Computed values

[r²SCAN+rVV10] Pm-3m Ni3Ge(110) on F-43m ScPdSb(110) (remark: this method failed a lab check: work of separation): work of separation per unit area = 3.23 J/m2
[r²SCAN+rVV10] rhombohedral BaTiO3(11-20) grown on LaFeO3(100): work of separation per unit area = 2.88 J/m2, minimum interfacial distance = 1.93 Å, dipole-induced potential shift at the interface = -0.287 eV
[r²SCAN+rVV10] Ni3Sn4(100) grown on BaCu2S2(100) (remark: this method failed a lab check: work of separation): work of separation per unit area = 2.27 J/m2
[r²SCAN+rVV10] hexagonal CdSe(11-20) grown on SrZnF4(112): work of separation per unit area = 0.63 J/m2, minimum interfacial distance = 2.28 Å, dipole-induced potential shift at the interface = -0.09 eV
[r²SCAN+rVV10] cubic CuI(110) grown on cubic CdSe(110): work of separation per unit area = 0.718 J/m2, minimum interfacial distance = 2.36 Å, dipole-induced potential shift at the interface = -0.0350 eV
[r²SCAN+rVV10] YPt2(110) grown on rhombohedral LaAlO3(10-14) (remark: this method failed a lab check: work of separation): work of separation per unit area = 2.03 J/m2
[r²SCAN+rVV10] Na(110) grown on Sm(0001): work of separation per unit area = 1.01 J/m2, minimum interfacial distance = 3.43 Å, work function of Na minus that of Sm = -0.454 eV
[r²SCAN+rVV10] Ag2O(100) grown on SnSe2(0001): work of separation per unit area = 0.867 J/m2, minimum interfacial distance = 2.57 Å
[r²SCAN+rVV10] SrMg2Sb2(10-11) grown on ScAlN2(100) [wurtzite (11-20)]: work of separation per unit area = 1.05 J/m2, minimum interfacial distance = 2.04 Å, dipole-induced potential shift at the interface = 0.79 eV
[r²SCAN+rVV10] Mg3P2(100) grown on tetragonal BaTiO3(100): work of separation per unit area = 0.884 J/m2, minimum interfacial distance = 2.01 Å, dipole-induced potential shift at the interface = -0.285 eV
[r²SCAN+rVV10] NbAu2(10-11) grown on CoAl(110): work of separation per unit area = 3.55 J/m2, minimum interfacial distance = 2.52 Å, work function of NbAu2 minus that of CoAl = -0.200 eV
[r²SCAN+rVV10] NiSi2(110) grown on CuGaS2(110) (remark: this method failed a lab check: work of separation): work of separation per unit area = 1.03 J/m2
[r²SCAN+rVV10] TiSe(10-10) grown on Mo3Si(100): work of separation per unit area = 2.45 J/m2, minimum interfacial distance = 2.47 Å, work function of TiSe minus that of Mo3Si = -0.0599 eV
[r²SCAN+rVV10] AlP(110) grown on GaAs(110): work of separation per unit area = 1.96 J/m2, minimum interfacial distance = 2.38 Å, dipole-induced potential shift at the interface = 0.00437 eV
[r²SCAN+rVV10] Li2AgSb(110) grown on LaGaO3(100): work of separation per unit area = 1.16 J/m2, minimum interfacial distance = 1.81 Å, dipole-induced potential shift at the interface = -0.223 eV
[r²SCAN+rVV10] HfGeTe4(010) grown on Sb2Se3(100): work of separation per unit area = 0.17 J/m2, minimum interfacial distance = 3.19 Å, dipole-induced potential shift at the interface = 0.03 eV